r²SCAN run on AgAuGa₂O₄ (P6̄m2, no. 187), temperature: 300 K finished: cubic anharmonic force as a percentage of the harmonic force at classical thermal displacements = 16, 100 × τ_4ph⁻¹/τ_total⁻¹ for heat-carrying modes = 11, Wigner coherence term as a percentage of total κL = 1
r2SCAN+rVV10 run on La₂MgS₄ (Pnma, no. 62), temperature: 300 K finished: cubic anharmonic force as a percentage of the harmonic force at classical thermal displacements = 20, 100 × τ_4ph⁻¹/τ_total⁻¹ for heat-carrying modes = 7, Wigner coherence term as a percentage of total κL = 7
r²SCAN run on PbSb2O6-type O₆Sb₂Sr (P3̄1m, no. 162), temperature: 300 K finished: cubic anharmonic force as a percentage of the harmonic force at classical thermal displacements = 13, 100 × τ_4ph⁻¹/τ_total⁻¹ for heat-carrying modes = 5, Wigner coherence term as a percentage of total κL = 2
r²SCAN run on Bi₂HfNi₄Sb₂Zr₂ (I4̄2m, no. 121), temperature: 600 K finished: cubic anharmonic force as a percentage of the harmonic force at classical thermal displacements = 19, 100 × τ_4ph⁻¹/τ_total⁻¹ for heat-carrying modes = 5, Wigner coherence term as a percentage of total κL = 6
r²SCAN run on CaMgO₂ (Pmmn, no. 59), temperature: 300 K finished: cubic anharmonic force as a percentage of the harmonic force at classical thermal displacements = 13, 100 × τ_4ph⁻¹/τ_total⁻¹ for heat-carrying modes = 23, Wigner coherence term as a percentage of total κL = 9
r²SCAN run on zinc blende GaN, temperature: 300 K finished: cubic anharmonic force as a percentage of the harmonic force at classical thermal displacements = 15, 100 × τ_4ph⁻¹/τ_total⁻¹ for heat-carrying modes = 6, Wigner coherence term as a percentage of total κL = 1
r²SCAN run on DyAsO4 (I41/amd), at 300 K finished: cubic anharmonic force as a percentage of the harmonic force at classical thermal displacements = 14, 100 × τ_4ph⁻¹/τ_total⁻¹ for heat-carrying modes = 5, Wigner coherence term as a percentage of total κL = 3
r²SCAN run on GeNi₈Si₇ (P1̄, no. 2), temperature: 300 K finished: cubic anharmonic force as a percentage of the harmonic force at classical thermal displacements = 18, 100 × τ_4ph⁻¹/τ_total⁻¹ for heat-carrying modes = 2
r²SCAN run on chalcopyrite GaAlAs2 (I-42d), at 600 K finished: cubic anharmonic force as a percentage of the harmonic force at classical thermal displacements = 23, 100 × τ_4ph⁻¹/τ_total⁻¹ for heat-carrying modes = 16, Wigner coherence term as a percentage of total κL = 1
r²SCAN run on löllingite-type As₂Ru, temperature: 300 K finished: cubic anharmonic force as a percentage of the harmonic force at classical thermal displacements = 12, 100 × τ_4ph⁻¹/τ_total⁻¹ for heat-carrying modes = 6, Wigner coherence term as a percentage of total κL = 0.00
r²SCAN run on Au₂O₁₆S₄Y (C2/m, no. 12), temperature: 600 K finished: cubic anharmonic force as a percentage of the harmonic force at classical thermal displacements = 18, 100 × τ_4ph⁻¹/τ_total⁻¹ for heat-carrying modes = 24, Wigner coherence term as a percentage of total κL = 37
r²SCAN run on Rb2Tl2PdO6 (C2/m), at 600 K finished: cubic anharmonic force as a percentage of the harmonic force at classical thermal displacements = 24, 100 × τ_4ph⁻¹/τ_total⁻¹ for heat-carrying modes = 17, Wigner coherence term as a percentage of total κL = 17
r2SCAN+U+rVV10 run on Br₄CrLi (P2/m, no. 10), temperature: 300 K finished: cubic anharmonic force as a percentage of the harmonic force at classical thermal displacements = 19, 100 × τ_4ph⁻¹/τ_total⁻¹ for heat-carrying modes = 10, Wigner coherence term as a percentage of total κL = 4
r2SCAN+rVV10 run on Ge₃Se₂Te (P3m1, no. 156), temperature: 600 K finished: cubic anharmonic force as a percentage of the harmonic force at classical thermal displacements = 29, 100 × τ_4ph⁻¹/τ_total⁻¹ for heat-carrying modes = 18, Wigner coherence term as a percentage of total κL = 24
r²SCAN run on clinopyroxene Ge₂NaO₆Sc, temperature: 300 K finished: cubic anharmonic force as a percentage of the harmonic force at classical thermal displacements = 16, 100 × τ_4ph⁻¹/τ_total⁻¹ for heat-carrying modes = 23, Wigner coherence term as a percentage of total κL = 21
r2SCAN+rVV10 run on CsSe₂Yb (P6₃/mmc, no. 194), temperature: 300 K finished: cubic anharmonic force as a percentage of the harmonic force at classical thermal displacements = 23, 100 × τ_4ph⁻¹/τ_total⁻¹ for heat-carrying modes = 10, Wigner coherence term as a percentage of total κL = 2